Computed values

- CsRbAs2F8 in C2: DFT-HSE06 (remark: doubtful: it includes the strain energy of another functional's geometry) energy of mixing from CsAsF4 and RbAsF4 in the C2 structure 0.386 meV/atom
- Fe2Pd8Al in C2/m: DFT-r2SCAN plasma frequency 4.17 eV, rms Fermi velocity 4.39 ×10⁵ m/s, resistivity times mean free path 15.7 ×10⁻¹⁶ Ω m², lowest plasma frequency 3.71 eV, highest plasma frequency 4.50 eV, resistivity times mean free path along best axis 14.6 ×10⁻¹⁶ Ω m²
- PuCdKBr6 in P-31c: DFT-HSE06 calculated band gap 3.5 eV
- Pt3Sn (111)/strontium oxide (110) stack: r²SCAN+rVV10 (remark: this method failed a lab check: a work of adhesion's change between two substrates) work of separation 1.81 J/m², work of adhesion (at most twice the metal's surface energy) 1.81 J/m², contact angle 86 degrees
- calcium hypophosphite in C2/c: r²SCAN+rVV10 energy of formation -1.6 eV per atom [expt.: formation enthalpy -1752.7 kJ/mol (single crystal, 298 K)]
- AlScLa2O6 in P21/c, magnesium atom occupying a scandium lattice site (Mg(Sc)): r²SCAN with HSE06 band edges zero phonon line (electron capture at charge 0) 5.19 eV, relaxation energy (electron capture at charge 0) 0.86 eV, mean phonon energy (electron capture at charge 0) 58 meV, lower bound on the Huang Rhys factor (electron capture at charge 0) 14.7, classical barrier to nonradiative capture (electron capture at charge 0) 5.49 eV, emission peak if radiative (electron capture at charge 0) 4.33 eV
- Zn4KP3 in R-3m, hydrogen in an interstitial position (H(i)), at the allowed chemical potentials that minimize its formation energy: r²SCAN with HSE06 band edges formation energy with Fermi level in mid gap 1.45 eV
- CdCN2 in R-3m, +0.75% uniaxial strain along [11-20]: DFT-PBEsol lowest optical phonon at the zone centre (negative if imaginary) 186.0 cm⁻¹, mean electronic relative permittivity 4.614, long-wavelength refractive index (mean over directions) 2.148
- GaAlS3 in Pnma: r²SCAN+rVV10 energy of formation -1.0 eV per atom
- Sn2RhMg3 in Immm: DFT-r2SCAN (remark: metallic, and in good metals electrons carry most of the heat) bulk over shear modulus 3.34, longitudinal sound speed 4.13 km/s, transverse sound speed 1.91 km/s, mean sound speed 2.15 km/s, Debye temperature 233 K, minimum lattice thermal conductivity 0.59 W/(m K)
- ZrAsO4F in C2/m, T = 600 K: DFT-r2SCAN median free path (heat carriers) 7.6 nm, median speed (heat carriers) 3.2 km/s, median lifetime (heat carriers) 2.2 ps
- Pd8CeLa3Cd4 in R-3m: PET-OMat-S (machine-learned potential) bulk modulus 66 GPa